1. SrLaNiO₄ [#63]: PBEsol+DMFT Sommerfeld coefficient γ 7.504 mJ/(mol K²)
2. LaCo₂Ge₂ [#139]: PBEsol+DMFT Sommerfeld coefficient γ 13.005 mJ/(mol K²)
3. Zr₈Rh₂FeNi [#90], 2 + 2 superlattice: PBEsol+DMFT Sommerfeld coefficient γ 38.77 mJ/(mol K²)
4. Ti₃Mo₃Ge₂Si [#189]: r²SCAN E_hull 25 meV atom⁻¹, E_coh 5.36 eV/atom, DOS at the Fermi level 0.77 per eV per atom, Sommerfeld constant without mass enhancement 16.47 mJ/(mol K²), ρ_calc 7.24 g cm⁻³
5. Ca₂Pt₃AgSi₄ [#115]: r²SCAN E_hull 25 meV atom⁻¹, E_coh 5.10 eV/atom, DOS at the Fermi level 0.38 per eV per atom, Sommerfeld constant without mass enhancement 9.0 mJ/(mol K²), ρ_calc 8.29 g cm⁻³, ΔE_f with SOC -0.824 eV/atom
6. Cr₅Ir [#123]: PBEsol+DMFT Sommerfeld coefficient γ 31.080 mJ/(mol K²)
7. InAsTe₃ [#11]: r²SCAN+rVV10 phonon entropy at 50 K 45.5 J/(mol K), phonon entropy at 100 K 106.5 J/(mol K), phonon entropy at 200 K 184.5 J/(mol K), phonon entropy at 298 K 233.0 J/(mol K), phonon entropy at 600 K 319.0 J/(mol K), phonon entropy at 1000 K 382.5 J/(mol K)
8. Sc2Fe2CoAl [C2/m], +1% biaxial strain in the (100) plane: PBEsol+DMFT Sommerfeld coefficient γ 81.54 mJ/(mol K²)
9. Ag₃Sb co-doped with Pd (4 of 18 Ag sites) and Ga (1 of 6 Sb sites): r²SCAN (remark: it fails the test of stability) relative volume change upon formation from the pure elements -7.86 %, formation enthalpy -0.0816 eV/atom, decomposition energy (compound minus competing phases) 0.0973 eV/atom
10. Cu₂MgSiSe₂S₂ [#5]: r²SCAN phonon entropy at 50 K 29.6 J/(mol K), phonon entropy at 100 K 84.0 J/(mol K), phonon entropy at 200 K 177.6 J/(mol K), phonon entropy at 298 K 245.6 J/(mol K), phonon entropy at 600 K 376.8 J/(mol K), phonon entropy at 1000 K 477.6 J/(mol K)
11. chalcopyrite magnesium silicon arsenide (MgSiAs2): PBEsol average linear thermal expansion coefficient at 300 K 2.853 ppm/°C, mean Gruneisen parameter ⟨γ⟩ (300 K) 0.334, heat capacity at constant pressure (300 K) 89.08 J/(mol K), S at 298.15 K 118.96 J/(mol K)
12. LaPuN₂ [#166]: r²SCAN E_coh 5.73 eV/atom, DOS at the Fermi level 0.44 per eV per atom, Sommerfeld constant without mass enhancement 4.16 mJ/(mol K²), ρ_calc 10.28 g cm⁻³, ΔE_f with SOC -1.575 eV/atom